Simulation summary

We ran r2SCAN+rVV10 on TlSe2Cl6 in C2/c and found that its calculated electronic band gap is 0.00 eV. We ran r2SCAN + spin-orbit coupling on electrons as charge carriers in As2Te2Se in R-3m (remark: The undoped crystal's own electrons and holes change the coefficient by 10 μV/K or more up to 10¹⁸ per cm³ at 600 K and up to 10¹⁹ at 900 K, and the second set's often at heavier doping and lower temperature too. Those values hang on the gap, and on giving electrons and holes the same relaxation time. r2SCAN usually makes a gap too narrow. HSE06 gives these bands a gap of 0.61 eV) and found that its Seebeck coefficient (1e+18 cm⁻³ doping, 600 K) is -347 μV/K, its Seebeck coefficient (1e+19 cm⁻³ doping, 600 K) is -286 μV/K, its Seebeck coefficient (1e+20 cm⁻³ doping, 600 K) is -167 μV/K and its Seebeck coefficient (1e+21 cm⁻³ doping, 600 K) is -102 μV/K. We ran r2SCAN on Sr3Sc2O6 in I4/mmm and found that its mass density is 4.51 g/cm3, its energy relative to competing phases is 35 meV atom⁻¹ and its atomisation energy per atom is 6.14 eV/atom. When Mg3MoO6 in R-3 is calculated with r2SCAN, the Frohlich constant for electrons is 5.07, the electron polaron stabilization energy is 409 meV, the valence-band Fröhlich constant is 8.14 and the average LO phonon energy is 75 meV. We ran r2SCAN+rVV10 on GeTe2 in I-42d and found that its electron effective mass in the ab plane is 0.39 m_e and its electron mass parallel to the c-axis is 0.37 m_e. We ran r2SCAN on CaRhO3 in P6322 and found that its T_MFA is 711 K and its Curie–Weiss temperature is 704 K. We ran r2SCAN+U on NaMg2VF8 in Cmmm and found that its site-projected magnetic moment of V is 1.53 μB. We ran r2SCAN+rVV10 on the potassium(110)–lanthanum oxychloride (001) interface and found that its interlayer distance at the interface is 3.02 Å. We ran HSE06, intrinsic part, bands filled at 300 K on pilsenite (Bi4Te3) in R-3m and found that its spin-Hall conductivity (SHC) at the HSE06 level is 579 ħ/e S/cm and its HSE06 intrinsic SHC for a spin current polarized along its flow direction is 220 ħ/e S/cm. When Ni2Pt6Al in C2/m is calculated with r2SCAN, the main component Vzz of the EFG tensor at Ni is 2.40 ×10²¹ V/m², the Ni-site field-gradient asymmetry parameter is 0.73, the magnitude of the Ni quadrupole coupling constant is 9.40 MHz, the highest-frequency Ni NQR line is 5.11 MHz, the main component Vzz of the EFG tensor at Al is -1.81 ×10²¹ V/m² and the Al-site field-gradient asymmetry parameter is 0.52. We ran r2SCAN on MnSc2HfS6 in R3 (at 300 K) and found that its a-axis phonon thermal conductivity κph is 2.4 W/(m K), its b-axis lattice thermal conductivity is 2.4 W/(m K) and its LTC along the c-axis is 2.9 W/(m K). When Sc6NbAl5 in Immm is calculated with r2SCAN, the bulk elastic modulus is 85 GPa. When ZnAlPS in Pna21 is calculated with r2SCAN, the average volume per atom is 20.0 Å^3/atom. We ran optB88-vdW on CdCu2O3 in Pmmn and found that its ΔEf is -0.91 eV/atom. We ran r2SCAN on Ti6NbCo5 in Immm and found that its per-atom electron population of the occupied Ti(3d) states is 2.9, its occupied Ti 3d band centre relative to EF is -2.00 eV, its per-atom electron population of the occupied Nb(4d) states is 4.8, its occupied Nb 4d band centre relative to EF is -1.59 eV, its per-atom electron population of the occupied Co(3d) states is 7.8 and its occupied Co 3d band centre relative to EF is -2.39 eV. We ran r2SCAN+rVV10 shifted to the HSE06 gap on In2SiSeS2 in P-1 and found that its calculated excess of the optical onset over the energy gap is 0.33 eV, its energy at which direct absorption first reaches 10 per micrometre is 2.34 eV, its direct optical absorption coefficient α at λ = 589 nm is 4.7 per μm and its theoretical maximum power conversion efficiency of a 0.5 μm thick solar cell from direct absorption is 17.7 %. We ran r2SCAN on Li2AcReN4 in Pmn21 and found that its average Bader charge of Li is 0.88 e, its average Bader charge of Ac is 2.15 e, its average Bader charge of Re is 2.27 e and its average Bader charge of N is -1.54 e. We ran r2SCAN+rVV10 on Pt2RhO6 in C2/m and found that its cohesion energy calculated with SO coupling is 4.44 eV/atom. When La7Mo7O30 in R-3 is calculated with r2SCAN+U, the bulk elastic modulus is 115 GPa. We ran rMGGAC on Na2AgCl3 in Immm (-2% biaxial strain in the (001) plane) and found that its calculated electronic band gap is 3.36 eV. When a bromine dopant on an oxygen site in Ag3NO3Se in R3c (1 in 12) is calculated with r2SCAN, the ΔE_sub is 1.16 eV. We ran r2SCAN on electron self-trapping in ilmenite LiNbO3 and found that its trapping energy is 0.84 eV, its trap level below the conduction band edge is 2.10 eV, its distortion energy E_dist is 1.26 eV and its migration barrier is 0.16 eV. When RhTaO4 in Cmmm is calculated with HSE06, the calculated electronic band gap is 1.21 eV. When YNbRh2Sb2 in Pmn21 is calculated with r2SCAN + spin-orbit coupling (remark: The undoped crystal's own electrons and holes change the coefficient by 10 μV/K or more up to 10¹⁸ per cm³ at 600 K and up to 10¹⁹ at 900 K, and the second set's often at heavier doping and lower temperature too. Those values hang on the gap, and on giving electrons and holes the same relaxation time. HSE06 gives these bands a gap of 1.07 eV), the intrinsic a-axis conductivity per unit relaxation time (σa/τ) at T = 600 K is 0.0074 ×10¹⁸ per Ω m s, the intrinsic a-axis conductivity per unit relaxation time (σa/τ) at T = 900 K is 0.14 ×10¹⁸ per Ω m s, the intrinsic b-axis conductivity normalised by the relaxation time τ at 600 K is 0.0011 ×10¹⁸ per Ω m s, the intrinsic b-axis conductivity normalised by the relaxation time τ at 900 K is 0.023 ×10¹⁸ per Ω m s, the c-axis electrical conductivity per relaxation time σ/τ of the undoped material at 600 K is 0.0070 ×10¹⁸ per Ω m s and the c-axis electrical conductivity per relaxation time σ/τ of the undoped material at 900 K is 0.13 ×10¹⁸ per Ω m s.